DFT results

crystal  space group  case  functional  result
CuCr2Se4  Fd-3m  -  DFT-r2SCAN  reflectance (450 nm) 35 %; reflectance (550 nm) 34 %; reflectance (633 nm) 34 %; reflectance (650 nm) 34 %
CuAu-type InGaP2  -  Mg dopant on an In site  r²SCAN with HSE06 band edges  transition level above valence band (0/-1) 0.04 eV; transition level below conduction band (0/-1) 1.71 eV